Within DFT-PBEsol, Fe5GaSn2 (Cmmm) is found to have a mean distance from Sn to its 12 nearest neighbours of 2.724 Å.